Computed values

r²SCAN with HSE06 band edges predicts that F on O's site in anorthite (CaAl2Si2O8) (P-1) (site 2i at 0.01 0.07 0.33) has a (1+/1-) defect level above the top of the valence band of 4.74 eV and a (1+/1-) defect level below the bottom of the conduction band of 1.98 eV.
HSE06 predicts that the complex formed by Si incorporated on the Al sublattice and Zn incorporated on the Al sublattice in AlN (aluminum nitride) (remark: at or just beyond a band edge in HSE06) has a (0/2-) defect level above the top of the valence band of 5.95 eV and a (0/2-) defect level below the bottom of the conduction band of -0.35 eV.
r²SCAN with HSE06 band edges predicts that S incorporated on the F sublattice in SrAlF5 (strontium aluminum fluoride) (P21/c) (site 4e at 0.22 0.61 0.85) (remark: further charges may be stable) has a (3+/2+) defect level above the top of the valence band of 1.86 eV, a (3+/2+) defect level below the bottom of the conduction band of 7.96 eV, a (2+/1+) defect level above the top of the valence band of 2.90 eV, a (2+/1+) defect level below the bottom of the conduction band of 6.92 eV, a (1+/0) defect level above the top of the valence band of 3.84 eV and a (1+/0) defect level below the bottom of the conduction band of 5.97 eV.
r²SCAN with HSE06 band edges predicts that Na incorporated on the Li sublattice in anticotunnite lithium oxide (site 4c at 0.01 0.25 0.16) has a (1+/0) defect level above the top of the valence band of 0.88 eV and a (1+/0) defect level below the bottom of the conduction band of 6.61 eV.